DFT results

hafnium diselenide (HfSe2) [Pca21, orthorhombic]; HSE06; V/N 22.6 Å³ per atom
Rb3P6N11 [P4132]; r2SCAN; bulk modulus B 69 GPa
Ba2CuO3 [Immm, orthorhombic]; HSE06, on the structure from r2SCAN+rVV10; electronic contribution to the dielectric constant 4.56
Ga3LaPt [I4mm, tetragonal], (1 0 0) face, 4.3 Å thick; HSE06; mean density of states in a window of roughly ±0.2 eV centred on E_F 0.692 states/eV per atom